* Mg1 Mo1 N4 Sr2 [Pmmn, orthorhombic]: DFT-r2SCAN electron effective mass m* 0.91 m_e
* Ba1 O8 P2 Pt1 [C2/m, monoclinic]: DFT-HSE06 calculated bandgap 3.4 eV
* aluminium nitride, N self-interstitial complexed with a H interstitial defect: DFT-HSE06 (remark: H_i–N_i(-4) may not be converged; shallow levels aren't counted) q<sub>min</sub> (most negative stable charge) -4 e
* Cu16 Mg6 Si7 [Fm-3m, cubic]: DFT-r2SCAN λ 0.22, relative contribution of the three lowest phonon branches to λ 7 %, superconducting T<sub>c</sub> 0.00 K, T<sub>c</sub>^aniso 0.00 K, γ (with electron-phonon mass enhancement) 15 mJ/(K² mol of formula units), total density of states at E<sub>F</sub> (spin up + spin down) 0.18 per eV per atom
* Al1 Au1 Pd6 [P4/mmm, tetragonal]: DFT-r2SCAN 4d-projected electron count per Pd site in the occupied bands 9.3, Pd 4d-band center vs. E<sub>F</sub> (occupied states) -2.59 eV, 5d-projected electron count per Au site in the occupied bands 9.7, Au 5d-band center vs. E<sub>F</sub> (occupied states) -4.18 eV, 3p-projected electron count per Al site in the occupied bands 2.0, Al 3p-band center vs. E<sub>F</sub> (occupied states) -3.90 eV
* CuAl2O4 [I41/amd]: r2SCAN+U theoretical density 4.61 g/cm^3, energy above the lowest-energy combination of other phases 42 meV atom⁻¹ [experimental value: CuAl2O4 (Fd-3m): density = 4532 kg/m³, or 4.532 g/cm³ (293 K)]
* C10H24BrN2NaO5 [C2], holes: r2SCAN+SOC (remark: The holes are so heavy that they may hop rather than move in bands, which the calculation assumes) thermoelectric power at 600 K and a carrier density of 1e+18 cm⁻³ 797 μV K⁻¹, thermoelectric power at 600 K and a carrier density of 1e+19 cm⁻³ 598 μV K⁻¹, thermoelectric power at 600 K and a carrier density of 1e+20 cm⁻³ 399 μV K⁻¹, thermoelectric power at 600 K and a carrier density of 1e+21 cm⁻³ 196 μV K⁻¹
* θ-Al2O3 [C2/m], Ga on Al's site next to Ga on Al's site: PBE0 binding energy of the complex (energy cost of separating the pair) for Ga<sub>Al</sub>[0] + Ga<sub>Al</sub>[0] -> (Ga<sub>Al</sub>-Ga<sub>Al</sub>)[0] 0.00 eV
* SrIr2 [Fd-3m], (111) surface, ending in Ir over Sr and, on the other side, ending in Sr over 3 Ir: DFT-r2SCAN averaged surface energy E<sub>surf</sub> 1.35 J/m2, half the trace of the mean surface stress tensor (tensile positive) 2.4 N/m
* K2CuCrF6 [Fm-3m]: r2SCAN+U E<sub>form</sub> -2.7 eV per atom
* Zn(N3)2 [P21/c], N vacancy, site 4e at 0.41 0.57 0.82: r2SCAN+rVV10 with HSE06 band edges ZPL (h⁺ capture at q = 0) 3.29 eV, lattice relaxation energy for hole capture by the 0 charge state 1.77 eV, ⟨ħω⟩ (h⁺ capture, initial q = 0) 88 meV, classical activation energy for non-radiative capture of a hole by the defect with charge 0 0.32 eV, PL band maximum ħω_max for radiative capture of a VBM hole in charge state 0 1.52 eV, emission bandwidth at 300 K for hole capture by a center of charge 0 0.96 eV
* MgRuSi [Pnma]: DFT-r2SCAN V<sub>zz</sub> at the Mg nucleus -0.66 ×10²¹ V/m², electric field gradient asymmetry η at the magnesium nucleus 0.39, modulus of the magnesium nuclear quadrupole coupling e²Qq/h 3.18 MHz, highest ν<sub>NQR</sub>(Mg) 0.928 MHz, V<sub>zz</sub> at the Ru nucleus -7.61 ×10²¹ V/m², electric field gradient asymmetry η at the ruthenium nucleus 0.08